DFT results

* In2GaS (Cmcm): HSE06 density of states within about 0.2 eV of the Fermi level 0.287 states/eV per atom
* P-3m1 TiSe2(0001) on R-3c Ni3C(10-14): r2SCAN+rVV10 work of separation 1.77 J/m², shortest distance across 2.19 Å, contact potential 1.04 eV
* CdInAsS (R3m, rhombohedral), In vacancy defect: r2SCAN+rVV10 with HSE06 band edges (remark: further charges may be stable) zero phonon line (hole capture at charge -2) 0.69 eV
* Sc4O5 (I4/m, tetragonal): r²SCAN unscreened plasma energy of free electrons 4.23 eV, least unscreened plasma energy over polarisations 3.61 eV, lowest plasmon 2.62 eV, width of clear window above plasmon 1.30 eV, plasmonic quality −ε1/ε2 at 633 nm 1.6, sunlight absorbed by an opaque piece 41 %
* Ta2ZnAl3 (P63/mmc, hexagonal): r²SCAN unscreened plasma energy of free electrons 3.87 eV, least unscreened plasma energy over polarisations 3.59 eV, lowest plasmon 18.87 eV, sunlight absorbed by an opaque piece 45 %, daylight through a 10 nm film 22 %, width of hyperbolic range 0.00 eV
* Tl2U2TiS6 (C2/m, monoclinic): r2SCAN+rVV10 formation energy -1.38 eV per atom
* MgZnGa2 (Cmcm): r²SCAN unscreened plasma energy of free electrons 7.13 eV, least unscreened plasma energy over polarisations 6.39 eV, lowest plasmon 13.44 eV, plasmonic quality −ε1/ε2 at 633 nm 0.44, sunlight absorbed by an opaque piece 25 %, daylight through a 10 nm film 8 %
* Nd2Co3Al9 (Cmcm, orthorhombic): r²SCAN states at the Fermi level per eV per atom of its element (Nd 5d) 0.66, states at the Fermi level per eV per atom of its element (Co 3d) 0.80, states at the Fermi level per eV per atom of its element (Al 3p) 0.22
* Ga2SiTe (I-42d), (001) surface, ending in half a plane of Ga over SiTe: r2SCAN+rVV10 empty surface states below conduction bottom 0.38 eV, tensile surface stress averaged over directions 0.3 N/m
* Nb2VSnSe8 (P3m1): TM magnetic moment 0.10 μB per atom
* Pt(111) on BaO-ended BaZrO3(001) (cubic perovskite structure): r2SCAN+rVV10 (remark: this method failed a lab check: a work of adhesion's change between two substrates) work of separation 0.980 J/m², work of adhesion (at most twice the metal's surface energy) 0.978 J/m², contact angle 122 degrees
* YbNi2As2 (I4/mmm, tetragonal), -1% (100) biaxial strain: MS-B86bl volume 15.7 Å³ per atom
* Rb3Ce(AsO4)2 (P-3m1, trigonal): r2SCAN+U mean Bader basin volume (Rb) 25.8 Å³, mean Bader basin volume (Ce) 17.9 Å³, mean Bader basin volume (As) 7.9 Å³, mean Bader basin volume (O) 17.8 Å³
* CsPr(CO3)2 (P-1, triclinic): r²SCAN elastic constant (C11) 74.5 GPa, elastic constant (C12) 24.0 GPa, elastic constant (C13) 37.7 GPa, elastic constant (C22) 59.5 GPa, elastic constant (C23) 40.8 GPa, elastic constant (C33) 87.0 GPa
* InSn2Te4 (I-42d, tetragonal): r2SCAN+rVV10 mean Bader basin volume (In) 23.1 Å³, mean Bader basin volume (Sn) 23.8 Å³, mean Bader basin volume (Te) 41.5 Å³
* Ba4IrBr4 (C2/m, monoclinic): r2SCAN+rVV10 electrons per atom (filled shells, Ba 5p) 5.9, band centre from the Fermi level (filled shells, Ba 5p) -14.50 eV, electrons per atom (filled shells, Ir 5d) 8.9, band centre from the Fermi level (filled shells, Ir 5d) -2.02 eV, electrons per atom (filled shells, Br 4p) 5.8, band centre from the Fermi level (filled shells, Br 4p) -5.33 eV
* Ba2ZrTcO6 (Fm-3m, cubic): r²SCAN formation energy -3.02 eV per atom
* Mg5CdS6 (C2/m, monoclinic), at a temperature of 300 K: r²SCAN frequency below which heat is carried in 100 nm grains (50%) 140 cm-1, frequency below which heat is carried in 100 nm grains (90%) 258 cm-1
* ordered Cu3In0.2Al0.8 (P4/mmm, tetragonal): r²SCAN electrons per atom (filled shells, Al 3p) 2.7, band centre from the Fermi level (filled shells, Al 3p) -4.10 eV
* Sc6Se5S (C2/m, monoclinic): r²SCAN shear modulus 51.3 GPa, Young's modulus 128 GPa, Poisson ratio 0.25, density 4.80 g/cm³, hydrostatic bulk modulus 84.4 GPa, universal anisotropy index 0.39
* Lu2Mo3O12 (C2/c), at 600 K: r²SCAN lattice thermal conductivity 1.2 W/(m K), isotopically pure lattice thermal conductivity 1.2 W/(m K), lattice thermal conductivity in 100 nm grains 1.1 W/(m K), lattice thermal diffusivity 0.40 mm²/s, isochoric heat capacity 2.92 MJ/(m³ K), heat capacity weighted anharmonic linewidth percent of frequency 7.5
* La2RhPt3Al4 (P-4m2, tetragonal): r²SCAN resistivity times mean free path along worst axis 30.0 ×10⁻¹⁶ Ω m²
* Zn8P2SeS3Br2 (P-4, tetragonal): HSE06 volume 22.1 Å³ per atom
* YMnSi2 (P21/m, monoclinic): r²SCAN elastic constant (C46) 4.3 GPa
* CaFe2O4-type BaLa2O4: HSE06 calculated least direct gap 4.62 eV, calculated band gap with spin-orbit coupling 4.51 eV
* KMnVBr6 (C2/c, monoclinic): r2SCAN+U+rVV10 magnetic moment 0.78 μB per atom
* interstitial F at the Ti3SiC2(0001)/4H-SiC(0001) interface, 3.05 x 10^14 cm^-2: r²SCAN (remark: a lone dopant may differ; an idealized interface; this method failed its lab check on Si and Ge) energy relative to the main interface site (as an interstitial, in the interior of 4H-SiC) 4.06 eV, energy relative to the main interface site (as an interstitial, in the interface) 0.00 eV, energy relative to the main interface site (as an interstitial, in the interior of Ti3SiC2) 0.65 eV
* Ni8BP2 (C2/m, monoclinic): r²SCAN states at the Fermi level 0.43 per eV per atom
* Pd4ZnGaP (P4/mmm): GGA-PBEsol (remark: doubtful) density of states within about 0.2 eV of the Fermi level 0.548 states/eV per atom
* MnGaGe(100) slab (I4/mmm, tetragonal), 7.8-Å-thick slab: LDA work function 4.47 eV
* Y16AlSi31 (Fmm2, orthorhombic): r²SCAN magnetic moment 0.00 μB per atom
* TiTa2Se6 (C2/m, monoclinic): r2SCAN+rVV10 plasma frequency 3.78 eV, rms Fermi velocity 5.31 ×10⁵ m/s, resistivity times mean free path 18.8 ×10⁻¹⁶ Ω m², lowest plasma frequency 1.17 eV, highest plasma frequency 4.70 eV, resistivity times mean free path along best axis 11.9 ×10⁻¹⁶ Ω m²